First-principles data

Formula	Space group	Theory	Result
Ni3Pt4	R3	GGA-PBEsol	volume of the unit cell (hexagonal axes, Z = 3) 278.0 Å³
HoV4Si8	I4/mmm	GGA-PBE	volume of the unit cell 371.0 Å³; number of formula units Z 2; volume per atom 14.27 Å³
monoclinic BaSrMnGaO₅	Cm, No. 8	r2SCAN+U+rVV10	volume of the unit cell 503.3 Å³; number of formula units Z 4
Li2CaGeO4	I-42m	HSE	volume of the unit cell 174.1 Å³; number of atoms in the cell 16; volume per atom 10.88 Å³